First-principles data

formula & space group & method & result \\
\hline
TaWMo2 intermetallic & Fm-3m & DFT-PBEsol & volume of the unit cell (Z = 4) 254.1 Å³ \\
potassium indium telluride KInTe2 & I4/mcm & DFT-PBE & volume of the unit cell (16 atoms) 574.5 Å³ \\
barium osmium oxide Ba2OsO6 & C2/m & DFT (r2SCAN) & volume of the unit cell 281.2 Å³; number of formula units Z 2; volume per atom 15.62 Å³ \\
tungsten selenide WSe3 & P4/nmm & DFT (r2SCAN) & volume of the unit cell 279.3 Å³; number of atoms in the cell 8 \\
Ni3(PO4)2 & Cmce & r2SCAN+U & volume of the unit cell 502.8 Å³; number of atoms in the cell 52 \\
AsGaSe2Te & R3m & DFT (LDA) & volume of the unit cell (hexagonal axes, Z = 3) 338.1 Å³ \\
magnesium zinc oxide Mg5ZnO6 & Cmmm & PBEsol+D3(BJ) & volume of the unit cell 223.4 Å³; number of atoms in the cell 24 \\
monoclinic SrCrO4 & - & MS2 & volume of the unit cell 344.2 Å³; number of atoms in the cell 24 \\
BaSrSc4O8 & P1 & DFT-PBEsol & volume of the unit cell (14 atoms) 244.2 Å³ \\
Sn2GeSiSe8 & Cmm2 & DFT-PBE & volume of the unit cell 645.8 Å³; number of formula units Z 2 \\
Ir2Rh3Ni2 intermetallic & P-1 & hybrid DFT (HSE06) & volume of the unit cell 89.94 Å³; number of formula units Z 1; volume per atom 12.85 Å³ \\
Cu2AuSn & P4/mmm & DFT-PBEsol & volume of the unit cell 61.94 Å³; number of formula units Z 1; volume per atom 15.49 Å³ \\
C8H18N2S4 & C2/m & r2SCAN+D3(BJ)-ATM & volume of the unit cell (Z = 2) 694.3 Å³ \\
cesium sulfide Cs2S & P63/mmc & DFT-PBEsol & volume of the unit cell 218.3 Å³; number of formula units Z 2; volume per atom 36.39 Å³ \\
rock-salt ZnO & Fm-3m & PET-OMat-S (machine-learned potential) & volume of the unit cell (Z = 4) 81.76 Å³ \\
Li4Zr2SiGeO10 & P-4m2 & DFT-PBE & volume of the unit cell (18 atoms) 208.9 Å³ \\